{"compound": "Rb4KNaAs2 (rubidium potassium sodium arsenide)", "space_group": "No. 187", "method": "r²SCAN", "unit cell volume [Å³]": 307.3, "number of formula units Z": 1}
{"compound": "TmHg3 intermetallic", "space_group": "No. 194", "method": "r²SCAN", "unit cell volume [Å³]": 181.5, "number of atoms in the cell": 8}
{"compound": "Ni2In2O5", "space_group": "C2/c", "method": "r2SCAN+U", "unit cell volume [Å³]": 408.2, "number of atoms in the cell": 36, "volume per atom [Å³]": 11.34}
{"compound": "CoLaSiP", "space_group": "No. 129", "method": "r²SCAN", "unit cell volume (8 atoms) [Å³]": 151.8}
{"compound": "AlSrGeBO6", "space_group": "No. 14", "method": "r²SCAN", "unit cell volume [Å³]": 412.0, "number of atoms in the cell": 40}
{"compound": "SiO2", "space_group": "I-4", "method": "PET-OMAD-S (machine-learned potential)", "unit cell volume [Å³]": 390.4, "number of formula units Z": 8, "volume per atom [Å³]": 16.27}
{"compound": "HfKCs2OF5", "space_group": "No. 107", "method": "PBEsol", "unit cell volume [Å³]": 391.3, "number of formula units Z": 2}
{"compound": "Mn5B2 (manganese boride)", "space_group": "No. 15", "method": "PBEsol", "unit cell volume [Å³]": 254.4, "number of formula units Z": 4}